Formula & Symmetry & Case & Theory & Remark & Thermopower at 600 K for a doping level of 1e+18 cm⁻³ [μV/K] & Thermopower at 600 K for a doping level of 1e+19 cm⁻³ [μV/K] & Thermopower at 600 K for a doping level of 1e+20 cm⁻³ [μV/K] & Thermopower at 600 K for a doping level of 1e+21 cm⁻³ [μV/K] \\
\hline
Ca3VN3 & Cmcm & conduction electrons & r²SCAN+SOC & The undoped crystal's own electrons and holes change the coefficient by 10 μV/K or more up to 10¹⁹ per cm³ at 900 K, and the second set's often at heavier doping and lower temperature too. Those values hang on the gap, and on giving electrons and holes the same relaxation time. r2SCAN usually makes a gap too narrow. HSE06 gives these bands a gap of 1.89 eV & -674 & -477 & -286 & -140 \\